First-principles data

- Mg<sub>4</sub>Pt<sub>3</sub>AuGa<sub>2</sub> (C2, No. 5), (001) in-plane biaxial strain of +2%: PET-OMAD-S (machine-learned potential) lowest optical phonon at the zone centre (negative if imaginary) 51.54 cm⁻¹
- BaScCuTe<sub>3</sub> (P2<sub>1</sub>/m, No. 11): PET-OMat-S (machine-learned potential) lowest optical phonon at the zone centre (negative if imaginary) 32.97 cm⁻¹, mean lattice thermal conductivity at 300 K 0.943 W/(m K), mean lattice thermal conductivity at 300 K with a single isotope of each element 0.946 W/(m K)